First-principles data

With r2SCAN, we obtain for VZn2 (Cmcm) an ωp of 3.38 eV, a root mean square (RMS) electron velocity on the Fermi surface of 4.17 ×10⁵ m/s, a product of resistivity and mean free path of 19.2 ×10⁻¹⁶ Ω m², a minimum unscreened plasma frequency of 2.39 eV, a highest plasma frequency ωp in any direction of 4.06 eV and a ρ × λ (best axis) of 13.0 ×10⁻¹⁶ Ω m². With r2SCAN, we obtain for monoclinic Hf-Ni-Ir compound Hf4Ni3Ir (Pm) an ωp of 3.06 eV, a root mean square (RMS) electron velocity on the Fermi surface of 3.11 ×10⁵ m/s, a product of resistivity and mean free path of 17.5 ×10⁻¹⁶ Ω m², a minimum unscreened plasma frequency of 2.97 eV, a highest plasma frequency ωp in any direction of 3.20 eV and a ρ × λ (best axis) of 16.1 ×10⁻¹⁶ Ω m². With r2SCAN, we obtain for tetragonal V-Rh compound V8Rh (I4/mmm) an ωp of 5.11 eV, a root mean square (RMS) electron velocity on the Fermi surface of 3.39 ×10⁵ m/s, a product of resistivity and mean free path of 7.22 ×10⁻¹⁶ Ω m², a minimum unscreened plasma frequency of 4.34 eV, a highest plasma frequency ωp in any direction of 6.39 eV and a ρ × λ (best axis) of 4.49 ×10⁻¹⁶ Ω m². Calculations on monoclinic Na2Cu2Se3 (sodium copper selenide) (C2/m) with r2SCAN yield an ωp of 1.99 eV, a root mean square (RMS) electron velocity on the Fermi surface of 2.40 ×10⁵ m/s, a product of resistivity and mean free path of 31.3 ×10⁻¹⁶ Ω m², a minimum unscreened plasma frequency of 1.22 eV, a highest plasma frequency ωp in any direction of 2.83 eV and a ρ × λ (best axis) of 15.8 ×10⁻¹⁶ Ω m². With r2SCAN, we obtain for VCoSi (P21/m) an ωp of 1.18 eV, a root mean square (RMS) electron velocity on the Fermi surface of 1.24 ×10⁵ m/s, a product of resistivity and mean free path of 47.5 ×10⁻¹⁶ Ω m², a minimum unscreened plasma frequency of 0.68 eV, a highest plasma frequency ωp in any direction of 1.69 eV and a ρ × λ (best axis) of 25.1 ×10⁻¹⁶ Ω m². With r2SCAN, we obtain for orthorhombic Mn-Co-Ru compound Mn6Co5Ru (Immm) an ωp of 2.93 eV, a root mean square (RMS) electron velocity on the Fermi surface of 2.18 ×10⁵ m/s, a product of resistivity and mean free path of 15.0 ×10⁻¹⁶ Ω m², a minimum unscreened plasma frequency of 2.89 eV, a highest plasma frequency ωp in any direction of 2.97 eV and a ρ × λ (best axis) of 14.4 ×10⁻¹⁶ Ω m². Calculations on orthorhombic Y-Ni-Ga compound Y3Ni3Ga (Cmcm) with r2SCAN yield an ωp of 2.97 eV, a root mean square (RMS) electron velocity on the Fermi surface of 2.95 ×10⁵ m/s, a product of resistivity and mean free path of 18.4 ×10⁻¹⁶ Ω m², a minimum unscreened plasma frequency of 2.50 eV, a highest plasma frequency ωp in any direction of 3.73 eV and a ρ × λ (best axis) of 13.4 ×10⁻¹⁶ Ω m². With r2SCAN, we obtain for rhombohedral Cs2Zn3RhF12 (cesium zinc rhodium fluoride) (R-3m) an ωp of 0.62 eV, a root mean square (RMS) electron velocity on the Fermi surface of 0.88 ×10⁵ m/s, a product of resistivity and mean free path of 152 ×10⁻¹⁶ Ω m², a minimum unscreened plasma frequency of 0.23 eV, a highest plasma frequency ωp in any direction of 0.74 eV and a ρ × λ (best axis) of 118 ×10⁻¹⁶ Ω m².